{"compound": "Zr2Nb2B3", "space_group": "C2/m", "method": "hybrid DFT (HSE06)", "volume of the conventional unit cell (14 atoms) [Å³]": 209.7, "volume per atom [Å³]": 14.98}
{"compound": "KGeSb", "space_group": "R3m", "method": "PET-OMat-S (machine-learned potential)", "cell volume V (hexagonal axes, Z = 3) [Å³]": 299.4, "volume per atom [Å³]": 33.27}